formula & case & method & result \\
\hline
antiperovskite K3BrO & constrained to the K3AuO lattice & HSE06@PBE & computed direct band gap 2.409 eV \\
CaAl2Si2-type Mg2BaAs2 & - & DFT (PBEsol) & softest optical mode frequency at q = 0 (negative if unstable) 91.49 cm-1; average κ_L at room temperature 5.728 W/(m·K); lattice thermal conductivity perpendicular to the c axis at room temperature 6.089 W/(m·K); κ_ph ∥ c at room temperature 5.005 W/(m·K); average lattice thermal conductivity of the isotopically pure crystal at room temperature 5.798 W/(m·K) \\